compound & symmetry & functional & result \\
\hline
C$_{12}$H$_{24}$Ca$_2$CoN$_6$O$_{24}$ & P-1 & r2SCAN+U+rVV10 & average volume of calcium atoms by Bader partitioning 11.5 Å³; average volume of cobalt atoms by Bader partitioning 9.3 Å³; average volume of carbon atoms by Bader partitioning 7.1 Å³; average volume of oxygen atoms by Bader partitioning 16.5 Å³; average volume of nitrogen atoms by Bader partitioning 10.8 Å³; average volume of hydrogen atoms by Bader partitioning 2.5 Å³ \\
Zr$_2$AlGe & P2$_1$/m & DFT-r2SCAN & average volume of zirconium atoms by Bader partitioning 16.7 Å³; average volume of aluminum atoms by Bader partitioning 18.0 Å³; average volume of germanium atoms by Bader partitioning 25.6 Å³ \\